Calculated properties

DFT-r2SCAN predicts that K₂CrPu₃O₁₂ (C2/m) has a Cr-site μ_spin magnitude (incl. SOC) of 2.13 Bohr magnetons and a total spin moment (SOC included) of 7.71 μB per formula unit.
r2SCAN+rVV10 predicts that Rb₂KBiBr₆ (P2₁/c) has a density-of-states mass of conduction electrons of 1.8 m0, an effective density of states in the conduction band at 300 K of 6.1e+19 cm^-3, a ΔE to next CB of 0.00 eV, an effective mass of a hole (m*h) of 6.5 m0, a mdh* of 6.5 m0 and a VB effective density of states at 300 K of 4.1e+20 cm^-3.
DFT-r2SCAN gives CaAgIn₆ (P4/mmm) a bulk modulus B of 43 GPa.
DFT-HSE06 predicts that a N-on-S substitution in CdGaAsS (R3m) has a (0/-) thermodynamic transition level above the valence band edge of 0.04 eV and a (0/-) thermodynamic transition level below the conduction band edge of 1.35 eV.